First-principles data

Rh2Pd2Be3Al (space group P4/mmm); r²SCAN; unit-cell volume (Z = 1) 92.16 Å³
YNiAl4Sn2 (space group R-3m); PET-OMat-S (machine-learned potential); unit cell volume (hexagonal axes) 511.6 Å³; number of atoms in the cell 24; volume per atom 21.32 Å³
TiZn7 (space group Fm-3m); r²SCAN; volume of the unit cell 469.8 Å³; number of formula units Z 4; volume per atom 14.68 Å³
Ca4As2ClBr (space group P2/m); r²SCAN; unit cell volume 220.2 Å³; number of atoms in the cell 8
SF2 (space group P41212); r2SCAN+D4; volume of the unit cell (Z = 4) 215.6 Å³; volume per atom 17.97 Å³
MoNAs (space group Cmc2_1); HSE; unit cell volume (12 atoms) 147.9 Å³
La2Rh2Au (space group P2/m); HSE; conventional cell volume 116.2 Å³; number of atoms in the cell 5
SrAu2 (space group Fd-3m); SevenNet-l3i5 (machine-learned potential); volume of the conventional unit cell (24 atoms) 566.0 Å³; volume per atom 23.59 Å³
Rb4AuI2Cl (space group Imma); r²SCAN; conventional cell volume (32 atoms) 1439 Å³; volume per atom 44.98 Å³
Mo3Au5 (space group Cmmm); PET-OMat-S (machine-learned potential); cell volume V 274.1 Å³; number of atoms in the cell 16
InGaAt6 (space group C2); HSE06+D3(BJ); cell volume 608.7 Å³; number of atoms in the cell 16
HfSnO4 (space group P2/c); PBE0; cell volume (Z = 2) 144.7 Å³; volume per atom 12.06 Å³
CdIn2GeO6 (space group P-6m2); GGA-PBE; unit-cell volume 137.3 Å³; number of formula units Z 1
Ca2Al3Si4 (space group Cmc2_1); r²SCAN; volume of the unit cell (Z = 4) 671.4 Å³; volume per atom 18.65 Å³
YAgCuSn (space group F-43m); MACE-MPA-0 (machine-learned potential); unit cell volume 324.9 Å³; number of atoms in the cell 16
Na4SnO3 (space group Cc); r²SCAN; unit cell volume 526.1 Å³; number of atoms in the cell 32; volume per atom 16.44 Å³